According to rev-vdW-DF2, Na2CuP [Cmcm, no. 63] has a net moment per formula unit of 0.00 μB.